First-principles data

At the r2SCAN+rVV10 level, Bi2Na3Sn (space group Imma) shows a shear modulus of 16 GPa and a Young's modulus of elasticity of 41 GPa. According to r2SCAN+rVV10, 1L Bi2Se3/In (001) has an unrelaxed separation energy per unit area of 0.443 J/m², a vertical separation d_z at the interface of 2.986 angstrom, a contact work function of 4.035 eV and a VL shift on addition of the two-dimensional layer of 0.553 eV.